First-principles data

DFT (r2SCAN) run on crystalline Ti3ScN4/amorphous ZrO2 interface, with 2 O/nm² at the interface (remark: a learned potential made the glass; this method failed its lab check) finished: eWF = 4.231 eV
DFT (r2SCAN) run on InTi on amorphous SiO2 (remark: a learned potential made the glass) finished: eWF = 4.15 eV, vacuum work function of the separated metal slab = 4.18 eV, unrelaxed W_sep = 0.295 J/m2
DFT (r2SCAN) run on Ir3Hf on amorphous SiO2 (remark: a learned potential made the glass) finished: eWF = 4.316 eV, vacuum work function of the separated metal slab = 4.043 eV
DFT (r2SCAN) run on TaW/amorphous HfO2 interface (remark: a learned potential made the glass; this method failed a lab check: effective work function on HfO₂) finished: eWF = 3.83 eV